{"compound": "RbNa2AgF8", "space_group": "P-1", "method": "r²SCAN", "minimum Ag–F interatomic distance [Å]": 1.92, "d_NN(F–F) [Å]": 1.94, "minimum Na–F interatomic distance [Å]": 2.27, "minimum Rb–F interatomic distance [Å]": 2.81}
{"compound": "MgTiRhAl", "space_group": "F-43m", "method": "r²SCAN", "minimum Mg–Al interatomic distance [Å]": 2.70, "minimum Mg–Ti interatomic distance [Å]": 2.70, "minimum Ti–Rh interatomic distance [Å]": 2.70}